{"compound": "Pt₅CoFe₂", "space_group": "#55", "method": "r2SCAN", "magnetic moment [μB/atom]": 1.34}
{"compound": "MnBiS₂Br", "space_group": "#12", "method": "r2SCAN", "magnetic moment [μB/atom]": 0.00}
{"compound": "Ni₂Ti₄O", "space_group": "#227", "method": "B3LYP", "magnetic moment [μB/atom]": 0.52}
{"compound": "Ni₂Pt", "space_group": "#164", "system": "at the lattice parameters of CoNi₂", "method": "WC", "magnetic moment [μB/atom]": 0.49}
{"compound": "CuRhSr", "space_group": "#12", "method": "r2SCAN", "magnetic moment [μB/atom]": 0.03}
{"compound": "Sr₃GeO₆", "space_group": "#36", "method": "r2SCAN+rVV10", "magnetic moment [μB/atom]": 0.00}
{"compound": "Pd₅Pt₂Co", "space_group": "#139", "system": "↑↓↑↓ spin stacking of (101) planes", "method": "r2SCAN", "magnetic moment [μB/atom]": 0.00}
{"compound": "FeBAs2O6", "space_group": "C2/c", "method": "r2SCAN+U+rVV10", "magnetic moment [μB/atom]": 0.00}
{"compound": "MnMgCl₆", "space_group": "#149", "method": "mTASK", "magnetic moment [μB/atom]": 0.38}
{"compound": "CsCl-type ZnZr", "method": "r2SCAN", "magnetic moment [μB/atom]": 0.00}
{"compound": "AlMn₂WB₄", "space_group": "#47", "method": "PBEsol", "magnetic moment [μB/atom]": 0.29}
{"compound": "Pt₅RhGe₂", "space_group": "#2", "method": "r2SCAN", "magnetic moment [μB/atom]": 0.00}
{"compound": "La₅AsS₄", "space_group": "#139", "method": "r2SCAN+rVV10", "magnetic moment [μB/atom]": 0.00}
{"compound": "CdAl₂Co₄Mn", "space_group": "#47", "method": "mBEEF", "magnetic moment [μB/atom]": 0.80}
{"compound": "PtNi6Au", "space_group": "P4/mmm", "system": "-2.25% biaxial strain in the (001) plane", "method": "MS1", "magnetic moment [μB/atom]": 0.63}
{"compound": "Cr₃K₂CsTe₆", "space_group": "#12", "system": "↑↓↑↓ spin stacking of (100) planes", "method": "r2SCAN", "magnetic moment [μB/atom]": 0.00}
{"compound": "Yb₂Te₅O₁₃", "space_group": "#2", "method": "r2SCAN", "remark": "the magnetic order is undecided", "magnetic moment [μB/atom]": 0.00}